Calculated properties

r2SCAN meta-GGA predicts that MgLa$_{2}$SnO$_{6}$ (R$\bar{3}$) has a unit cell volume (hexagonal axes) of 386.8 Å³ and a number of formula units Z of 3.
SOGGA11 predicts that V5Cu (Cmmm) has a unit cell volume of 168.6 Å³, a number of atoms in the cell of 12 and a volume per atom of 14.05 Å³.
r2SCAN+rVV10 gives NbOF$_{3}$ (Imm2) a volume of the conventional unit cell (Z = 2) of 128.1 Å³ and a volume per atom of 12.81 Å³.
r2SCAN meta-GGA predicts that CaMgRh$_{2}$O$_{5}$ (Pmc2$_{1}$) has a volume of the conventional unit cell (72 atoms) of 766.8 Å³ and a volume per atom of 10.65 Å³.
r2SCAN meta-GGA predicts that Fe$_{3}$GePo$_{2}$ (P6$_{3}$/mmc) has a unit cell volume of 253.2 Å³ and a number of formula units Z of 2.
PBEsol+D3(BJ) predicts that In$_{2}$Te$_{2}$S (R$\bar{3}$m) has a cell volume V (hexagonal axes) of 381.1 Å³, a number of atoms in the cell of 15 and a volume per atom of 25.41 Å³.
SCAN predicts that Ga$_{4}$In$_{2}$PSb$_{5}$ (P3m1) has a cell volume V (12 atoms) of 349.8 Å³.
WC gives LiPd (R$\bar{3}$m) a cell volume V (hexagonal axes, 6 atoms) of 81.32 Å³.